DFT results

Within Boltzmann equation in r²SCAN, ZnBeP2ON4 (Cmc21) (temperature: 300, grain: 20) is found to have a mean κ_lat at T = 300 K obtained by solving the phonon Boltzmann equation with r2SCAN force constants of 46.64 W/m-K, a lattice contribution to the thermal conductivity along the least conducting axis at 300 K, calculated by solving the BTE with the r²SCAN functional of 26.81 W/m-K, a ratio of largest to smallest principal lattice thermal conductivity at 300 K from the phonon Boltzmann equation at the r²SCAN level of 2.90, a mean phonon Γ/ω at 300 K (r2SCAN BTE) of 0.52 %, a fractional contribution of intermode tunnelling to κph at T = 300 K from the phonon Boltzmann equation in r2SCAN of 0.40 % and a direction-averaged κL (r2SCAN, 300 K, 20 nm grains) of 10.9 W/m-K.

Within Boltzmann equation in r²SCAN, C5 F2 La2 N4 Si7 (No. 36) (temperature: 300) is found to have a mean κ_lat at T = 300 K obtained by solving the phonon Boltzmann equation with r2SCAN force constants of 10.21 W/m-K, a mean relative phonon linewidth at 300 K (r2SCAN) of 0.8 % and a fractional contribution of intermode tunnelling to κph at T = 300 K from the phonon Boltzmann equation in r2SCAN of 5.83 %.

Within Boltzmann equation in r²SCAN, Al2 Be1 N4 Si1 (No. 121) (temperature: 300, grain: 20) is found to have a mean κ_lat at T = 300 K obtained by solving the phonon Boltzmann equation with r2SCAN force constants of 107.50 W/m-K, a lattice contribution to the thermal conductivity along the least conducting axis at 300 K, calculated by solving the BTE with the r²SCAN functional of 102.01 W/m-K, a ratio of largest to smallest principal lattice thermal conductivity at 300 K from the phonon Boltzmann equation at the r²SCAN level of 1.16, a mean phonon Γ/ω at 300 K (r2SCAN BTE) of 0.25 %, a fractional contribution of intermode tunnelling to κph at T = 300 K from the phonon Boltzmann equation in r2SCAN of 0.29 % and a direction-averaged κL (r2SCAN, 300 K, 20 nm grains) of 20.3 W/m-K.

Within Boltzmann equation in r²SCAN, Ba1 Cd1 Mg1 Sb2 (No. 62) (temperature: 300) is found to have a mean κ_lat at T = 300 K obtained by solving the phonon Boltzmann equation with r2SCAN force constants of 0.85 W/m-K, a lattice contribution to the thermal conductivity along the least conducting axis at 300 K, calculated by solving the BTE with the r²SCAN functional of 0.59 W/m-K, a ratio of largest to smallest principal lattice thermal conductivity at 300 K from the phonon Boltzmann equation at the r²SCAN level of 2.12, a mean phonon Γ/ω at 300 K (r2SCAN BTE) of 2.55 % and a fractional contribution of intermode tunnelling to κph at T = 300 K from the phonon Boltzmann equation in r2SCAN of 13.28 %.

Within Boltzmann equation in r²SCAN+rVV10, As1 P1 Sr1 Th1 (No. 109) (temperature: 300, grain: 50) is found to have a mean κ_lat at T = 300 K obtained by solving the phonon Boltzmann equation with r2SCAN force constants of 7.55 W/m-K, a lattice contribution to the thermal conductivity along the least conducting axis at 300 K, calculated by solving the BTE with the r²SCAN functional of 5.05 W/m-K, a ratio of largest to smallest principal lattice thermal conductivity at 300 K from the phonon Boltzmann equation at the r²SCAN level of 1.74, a mean phonon Γ/ω at 300 K (r2SCAN BTE) of 1.36 %, a fractional contribution of intermode tunnelling to κph at T = 300 K from the phonon Boltzmann equation in r2SCAN of 2.25 % and an average lattice thermal conductivity at 300 K for a grain size of 50 nm (r2SCAN+rVV10) of 3.4 W/m-K.

Within Boltzmann equation in r²SCAN, B24 C4 Mg1 Yb1 (No. 44) (temperature: 300) is found to have a mean κ_lat at T = 300 K obtained by solving the phonon Boltzmann equation with r2SCAN force constants of 30.17 W/m-K, a lattice contribution to the thermal conductivity along the least conducting axis at 300 K, calculated by solving the BTE with the r²SCAN functional of 17.69 W/m-K, a ratio of largest to smallest principal lattice thermal conductivity at 300 K from the phonon Boltzmann equation at the r²SCAN level of 2.13, a mean phonon Γ/ω at 300 K (r2SCAN BTE) of 0.25 % and a fractional contribution of intermode tunnelling to κph at T = 300 K from the phonon Boltzmann equation in r2SCAN of 1.61 %.

Within Boltzmann equation in r²SCAN+rVV10, InZrS3 (P-3m1) (temperature: 300) is found to have a mean κ_lat at T = 300 K obtained by solving the phonon Boltzmann equation with r2SCAN force constants of 7.58 W/m-K, a lattice contribution to the thermal conductivity along the least conducting axis at 300 K, calculated by solving the BTE with the r²SCAN functional of 0.87 W/m-K, a κ_lat anisotropy (most conductive over least conductive direction) at T = 300 K in r2SCAN with a dispersion correction of 12.6, a mode-averaged phonon linewidth normalized by frequency at 300 K in r2SCAN with van der Waals corrections of 2.9 % and a fractional contribution of intermode tunnelling to κph at T = 300 K from the phonon Boltzmann equation in r2SCAN of 1.67 %.

CsAg3S2 (P-3m1) (temperature: 300) was studied in Boltzmann equation in r²SCAN, where its mean κ_lat at T = 300 K obtained by solving the phonon Boltzmann equation with r2SCAN force constants equals 0.74 W/m-K, its lattice contribution to the thermal conductivity along the least conducting axis at 300 K, calculated by solving the BTE with the r²SCAN functional equals 0.35 W/m-K, its ratio of largest to smallest principal lattice thermal conductivity at 300 K from the phonon Boltzmann equation at the r²SCAN level equals 2.67, its mean phonon Γ/ω at 300 K (r2SCAN BTE) equals 4.59 % and its fractional contribution of intermode tunnelling to κph at T = 300 K from the phonon Boltzmann equation in r2SCAN equals 14.29 %.

Within Boltzmann equation in r²SCAN+rVV10, K2Hg2CdS4 (Pbcn) (temperature: 300) is found to have a mean κ_lat at T = 300 K obtained by solving the phonon Boltzmann equation with r2SCAN force constants of 0.89 W/m-K, a lattice contribution to the thermal conductivity along the least conducting axis at 300 K, calculated by solving the BTE with the r²SCAN functional of 0.66 W/m-K, a ratio of largest to smallest principal lattice thermal conductivity at 300 K from the phonon Boltzmann equation at the r²SCAN level of 1.69, a mode-averaged phonon linewidth normalized by frequency at 300 K in r2SCAN with van der Waals corrections of 3.9 % and a relative coherence contribution to the lattice thermal conductivity at 300 K (dispersion-corrected r2SCAN) of 23 %.

Within Boltzmann equation in r²SCAN, AuInGeTe4 (I-4) (temperature: 300) is found to have a mean κ_lat at T = 300 K obtained by solving the phonon Boltzmann equation with r2SCAN force constants of 0.96 W/m-K, a lattice contribution to the thermal conductivity along the least conducting axis at 300 K, calculated by solving the BTE with the r²SCAN functional of 0.78 W/m-K, a ratio of largest to smallest principal lattice thermal conductivity at 300 K from the phonon Boltzmann equation at the r²SCAN level of 1.36, a mean phonon Γ/ω at 300 K (r2SCAN BTE) of 3.60 % and a fractional contribution of intermode tunnelling to κph at T = 300 K from the phonon Boltzmann equation in r2SCAN of 6.25 %.

Within Boltzmann equation in r²SCAN, Ba2 Bi2 F34 Mg11 Tl2 (No. 2) (temperature: 300) is found to have a mean κ_lat at T = 300 K obtained by solving the phonon Boltzmann equation with r2SCAN force constants of 1.23 W/m-K, a lattice contribution to the thermal conductivity along the least conducting axis at 300 K, calculated by solving the BTE with the r²SCAN functional of 1.13 W/m-K, a ratio of largest to smallest principal lattice thermal conductivity at 300 K from the phonon Boltzmann equation at the r²SCAN level of 1.15, a mean relative phonon linewidth at 300 K (r2SCAN) of 4.6 % and a fractional contribution of intermode tunnelling to κph at T = 300 K from the phonon Boltzmann equation in r2SCAN of 56.72 %.